Calculated properties

Crystal, Symmetry, Functional, Result
U2Fe3IrP4, #115, r²SCAN, U-site μ_spin magnitude (incl. SOC) 1.45 Bohr magnetons
Fr2LiCeBr6, #225, r²SCAN+U, Ce-site μ_spin magnitude (incl. SOC) 0.99 Bohr magnetons; net spin moment with SOC 0.99 μB per formula unit
RbUH2Br8, P-1, r²SCAN+rVV10, U-site μ_spin magnitude (incl. SOC) 1.09 Bohr magnetons; net spin moment with SOC 0.94 μB per formula unit
Pt(HF2)F4, #12, r²SCAN+rVV10, Pt-site μ_spin magnitude (incl. SOC) 0.30 Bohr magnetons
CdFe2I2Br6, #147, r²SCAN+U+rVV10, Fe-site μ_spin magnitude (incl. SOC) 3.82 Bohr magnetons; I-site μ_spin magnitude (incl. SOC) 0.17 Bohr magnetons
IrPd5, #65, r²SCAN, Ir-site μ_spin magnitude (incl. SOC) 0.22 Bohr magnetons; Pd-site μ_spin magnitude (incl. SOC) 0.08 Bohr magnetons; net spin moment with SOC 0.61 μB per formula unit
Cu2UO2(AsO4)2, #12, r²SCAN+U, Cu-site μ_spin magnitude (incl. SOC) 0.74 Bohr magnetons
YCo2CmO6, Pmc21, r²SCAN+U, size of the spin moment μ_S per curium atom with spin-orbit interaction included 6.16 Bohr magnetons
Ti6Pd5Sb, #65, r²SCAN, Ti-site μ_spin magnitude (incl. SOC) 0.72 Bohr magnetons
TlPuCl5, C2/c, r²SCAN+rVV10, Pu-site μ_spin magnitude (incl. SOC) 3.64 Bohr magnetons; net spin moment with SOC 3.85 μB per formula unit
In2CrSbO8, Cmmm, r²SCAN+U, Cr-site μ_spin magnitude (incl. SOC) 1.08 Bohr magnetons
CuMnIn2Te4, #121, r²SCAN+rVV10, Mn-site μ_spin magnitude (incl. SOC) 4.21 Bohr magnetons; net spin moment with SOC 4.36 μB per formula unit